Simulation summary

the interface of AlAs$_{1-x}$Sb$_x$ (x = 0.0625) with In$_x$Ga$_{1-x}$P (x = 0.4375), pseudomorphic on GaAs(001) was studied in HSE06 with spin–orbit coupling, where its conduction-band edge of In$_{0.4375}$Ga$_{0.5625}$P above that of AlAs$_{0.9375}$Sb$_{0.0625}$ equals 0.102 eV, its valence-band edge of AlAs$_{0.9375}$Sb$_{0.0625}$ above that of In$_{0.4375}$Ga$_{0.5625}$P equals 0.0746 eV, its calculated E$_g$(AlAs$_{0.9375}$Sb$_{0.0625}$) equals 1.78 eV and its calculated E$_g$(In$_{0.4375}$Ga$_{0.5625}$P) equals 1.95 eV. Al0.5625Ga0.4375As/Al0.875Ga0.125As on GaAs(001) was studied in HSE06 with spin–orbit coupling, where its conduction-band edge of Al$_{0.875}$Ga$_{0.125}$As above that of Al$_{0.5625}$Ga$_{0.4375}$As equals -0.173 eV, its valence-band edge of Al$_{0.5625}$Ga$_{0.4375}$As above that of Al$_{0.875}$Ga$_{0.125}$As equals 0.182 eV, its calculated E$_g$(Al$_{0.5625}$Ga$_{0.4375}$As) equals 1.96 eV and its calculated E$_g$(Al$_{0.875}$Ga$_{0.125}$As) equals 1.96 eV. the interface of Al$_x$Ga$_{1-x}$N (x = 0.4375) with Al$_x$Ga$_{1-x}$N (x = 0.1875), pseudomorphic on GaN(0001) was studied in HSE06 with spin–orbit coupling, where its conduction-band edge of Al$_{0.1875}$Ga$_{0.8125}$N above that of Al$_{0.4375}$Ga$_{0.5625}$N equals -0.289 eV, its calculated E$_g$(Al$_{0.4375}$Ga$_{0.5625}$N) equals 4.003 eV and its calculated E$_g$(Al$_{0.1875}$Ga$_{0.8125}$N) equals 3.572 eV. the interface of β-(In$_x$Ga$_{1-x}$)$_2$O$_3$ (x = 0.125) with β-(Al$_x$Ga$_{1-x}$)$_2$O$_3$ (x = 0.125), pseudomorphic on β-Ga$_2$O$_3$(010) was studied in a dielectric-dependent hybrid with spin–orbit coupling, where its conduction-band edge of β-Al$_{0.25}$Ga$_{1.75}$O$_3$ above that of β-In$_{0.25}$Ga$_{1.75}$O$_3$ equals 0.458 eV, its calculated E$_g$(β-In$_{0.25}$Ga$_{1.75}$O$_3$) equals 4.846 eV and its calculated E$_g$(β-Al$_{0.25}$Ga$_{1.75}$O$_3$) equals 5.240 eV. the interface of InAs with In$_{0.0625}$Al$_{0.375}$Ga$_{0.5625}$As$_{0.1875}$Sb$_{0.8125}$, pseudomorphic on InP(001) was studied in HSE06 with spin–orbit coupling, where its conduction-band edge of In$_{0.0625}$Al$_{0.375}$Ga$_{0.5625}$As$_{0.1875}$Sb$_{0.8125}$ above that of InAs equals 1.15 eV, its valence-band edge of InAs above that of In$_{0.0625}$Al$_{0.375}$Ga$_{0.5625}$As$_{0.1875}$Sb$_{0.8125}$ equals -0.440 eV, its calculated E$_g$(InAs) equals 0.319 eV and its calculated E$_g$(In$_{0.0625}$Al$_{0.375}$Ga$_{0.5625}$As$_{0.1875}$Sb$_{0.8125}$) equals 1.03 eV. the interface of Ge with Si$_{1-x}$Ge$_x$ (x = 0.96875), pseudomorphic on Si$_{0.1875}$Ge$_{0.8125}$(001) was studied in HSE06 with spin–orbit coupling, where its conduction-band edge of Si$_{0.03125}$Ge$_{0.96875}$ above that of Ge equals 0.00132 eV, its valence-band edge of Ge above that of Si$_{0.03125}$Ge$_{0.96875}$ equals 0.0302 eV, its calculated E$_g$(Ge) equals 0.710 eV and its calculated E$_g$(Si$_{0.03125}$Ge$_{0.96875}$) equals 0.741 eV. Within HSE06 with spin–orbit coupling, InAs/AlSb on InAs(001) is found to have a conduction-band edge of AlSb above that of InAs of 1.351 eV, a valence-band edge of InAs above that of AlSb of -0.231 eV, a calculated E$_g$(InAs) of 0.300 eV and a calculated E$_g$(AlSb) of 1.419 eV. In experiments on the interface of AlSb with InAs, the conduction band offset is 1.35 eV (AlSb's edge is the higher, InAs Gamma minimum to AlSb X minima) and the valence band offset is 0.13 eV (in size). the interface of GaAs with GaP, pseudomorphic on AlP(110) was studied in HSE06 with spin–orbit coupling, where its conduction-band edge of GaP above that of GaAs equals 0.219 eV, its valence-band edge of GaAs above that of GaP equals 0.746 eV, its calculated E$_g$(GaAs) equals 1.24 eV and its calculated E$_g$(GaP) equals 2.20 eV.